r²SCAN predicts that the (10-11) face of V2Ba3O3S4 (space group P63, #173) (terminated by BaS over S, from the bulk band edges) has a surface electron affinity of 3.85 eV. HSE06 gives the (110) surface of BaMg2Ti2O7 (space group Imm2) (ending in half a plane of O over Ba, from the bulk band edges) a surface electron affinity of 0.93 eV. r²SCAN gives the (001) face of VBaO3Cl (space group Pnma, #62) (terminated by O over BaO2, from the bulk band edges) a surface electron affinity of 4.65 eV.